When yttrium oxytelluride [I4/mmm] is calculated with HSE06, the magnetic moment per formula unit is 0.00 μB.
We ran GGA-PBE on La2CoTiO6 [Fm-3m] (remark: not the ground state) and found that its magnetic moment is 2.99 μB per formula unit.